## Ag$_3$Zn$_8$AuSc$_4$O$_{16}$ (space group P$\bar{3}$m1, #164)
r²SCAN, averaged at 300 K, over all directions results
average hole effective mass: 2.13 m0

## Mg$_2$GeS$_4$ (space group Pnma, #62)
r²SCAN+rVV10, averaged at 300 K results
average hole effective mass: 1.42 m0